CuZn₂AlS₄ (space group #121), sulfur vacancy defect by r2SCAN with HSE06 band edges -> ε(+2/0) − E_v 0.91 eV, E_c − ε(+2/0) 2.18 eV, ε(0/-1) − E_v 2.36 eV, E_c − ε(0/-1) 0.72 eV, ε(-1/-2) − E_v 2.92 eV, E_c − ε(-1/-2) 0.16 eV
La₃AlO₆ (space group #36), oxygen vacancy defect, site 8b at 0.16 0.01 0.27, in the growth that favours it most by r2SCAN with HSE06 band edges -> formation energy at the VBM for charge state +2 -6.63 eV, formation energy at the VBM for charge state +1 -3.20 eV, formation energy at the VBM for charge state 0 1.44 eV, formation energy at the VBM for charge state -1 6.72 eV, formation energy at the VBM for charge state -2 12.12 eV
Mg₂In₂Se₅ (space group #164) by r2SCAN+rVV10 -> CBM effective mass 0.16 m_e
H₂P₂ZrO₆ (space group #164) by HSE06+D3 (remark: without LO-TO splitting) -> top zone-centre optical mode 2569 cm⁻¹
Y₂Zn₃Sn (space group #69) by r2SCAN -> shortest Zn–Zn distance 2.48 angstrom, Zn–Sn nearest-neighbor distance 2.67 angstrom, Y–Zn nearest-neighbor distance 3.07 angstrom, Y–Sn nearest-neighbor distance 3.18 angstrom
Cu₂S (space group #63) by HSE06 -> net magnetic moment μ 0.00 μB/atom
BaYCoMnO₅ (space group #8) by r2SCAN+U -> free-carrier plasma frequency 2.34 eV, rms band velocity at the Fermi level 5.01 ×10⁵ m/s, product of resistivity and mean free path 46.1 ×10⁻¹⁶ Ω m², ħω_p,min 0.06 eV, maximum plasma energy ħω_p 2.90 eV, resistivity × MFP along the best axis 30.3 ×10⁻¹⁶ Ω m²
CoNi₃Cu₄ (space group #139), at 15 GPa by HSE06 -> theoretical band-gap energy 0.00 eV
NiRhAs4 (space group P21/c) by r2SCAN -> free-carrier plasma frequency 3.22 eV, rms band velocity at the Fermi level 4.19 ×10⁵ m/s, product of resistivity and mean free path 21.9 ×10⁻¹⁶ Ω m², ħω_p,min 2.85 eV, maximum plasma energy ħω_p 3.60 eV, resistivity × MFP along the best axis 17.6 ×10⁻¹⁶ Ω m²
Sr2Zn4AlSi3 (space group P-4m2) by r2SCAN -> average interband ε₂ between 800 and 2500 nm 15
Cd2UTcO8 (space group Cmmm) by r2SCAN -> volume per atom 13.3 Å³/atom
HgZnTe₂ (space group #26) by r2SCAN+rVV10 (remark: without LO-TO splitting) -> top zone-centre optical mode 181 cm⁻¹
CoSn-type NiIn by r2SCAN -> relative increase in electrical resistivity with temperature at 300 K 0.36 % per K, ρ(77 K) 1.3 micro-ohm cm, resistivity of a 8 nm nanowire along the most favorable of the three axes at 300 K 8.4 micro-ohm cm, current-weighted electron mean free path at 300 K 17 nm, Drude relaxation time at 300 K 22 fs, electronic thermal conductivity κ_e at 300 K estimated using the Wiedemann-Franz law 89 W/m-K
P61 In2Se3(10-10) on R-3m RbDyS2(0001) by r2SCAN+rVV10 -> ideal work of separation 0.665 J/m^2, smallest cross-interface atomic separation 2.53 angstrom, interface dipole 4.03 eV
Zn₃BeSi₂O₈ (space group #146) by r2SCAN -> formation enthalpy -2.43 eV/atom
Mg₃ZnO₄ (space group #47), oxygen-site nitrogen, site 2s at 0.5 0 0.24 by r2SCAN with HSE06 band edges -> zero-phonon line energy E_ZPL for capture of an electron by the defect with charge 0 3.04 eV